Computed values

amorphous Se54Ge28In18 by r2SCAN+rVV10 (remark: a learned potential made the glass) => clamped-ion relative permittivity 11.4, static dielectric constant 22.9
amorphous SiO2–Na2O (85.7 mol% SiO2, 14.3 mol% Na2O) by r2SCAN+rVV10 (remark: a learned potential made the glass) => clamped-ion relative permittivity 2.24, static dielectric constant 5.36
amorphous Al2O3–Y2O3–SiO2 (36 mol% Al2O3, 24 mol% Y2O3, 40 mol% SiO2) by r2SCAN+rVV10 (remark: a learned potential made the glass) => clamped-ion relative permittivity 2.98, static dielectric constant 9.91
amorphous MgO–SiO2 (50 mol% MgO, 50 mol% SiO2) by r2SCAN+rVV10 (remark: a learned potential made the glass) => clamped-ion relative permittivity 2.52, static dielectric constant 7.00